{"formula": "tetragonal TaO2 (100)/cubic PbS (100) stack", "xc": "r²SCAN+rVV10", "smallest cross-interface atomic separation [Å]": 2.34}
{"formula": "marcasite-type CuSe2 (101)/chalcopyrite CuAlTe2 (110) stack", "xc": "r²SCAN+rVV10", "smallest cross-interface atomic separation [Å]": 2.35, "interface dipole barrier [eV]": 0.219}
{"formula": "hexagonal Ti2InN (0001)/orthorhombic SrCO3 (001) stack", "xc": "r²SCAN+rVV10", "smallest cross-interface atomic separation [Å]": 2.18, "interface dipole barrier [eV]": 4.34}
{"formula": "cubic FeNi3 (111)/rhombohedral GeSb2Te4 (0001) stack", "xc": "r²SCAN+rVV10", "smallest cross-interface atomic separation [Å]": 2.57}
{"formula": "P4/mbm Mo3B2(201) on Fm-3m GeTe(110)", "xc": "r²SCAN+rVV10", "smallest cross-interface atomic separation [Å]": 2.53, "interface dipole barrier [eV]": 0.04}
{"formula": "hcp Er (0001)/monoclinic Cu2SiS3 (010) stack", "xc": "r²SCAN+rVV10", "smallest cross-interface atomic separation [Å]": 2.57, "interface dipole barrier [eV]": -1.27}
{"formula": "zircon-type TaBO4 (110)/cubic Si (100) stack", "xc": "r²SCAN+rVV10", "smallest cross-interface atomic separation [Å]": 1.74, "interface dipole barrier [eV]": 0.238}
{"formula": "tetragonal Sn (110)/rhombohedral Sr3P2O8 (01-15) stack", "xc": "r²SCAN+rVV10", "smallest cross-interface atomic separation [Å]": 2.27, "interface dipole barrier [eV]": 0.75}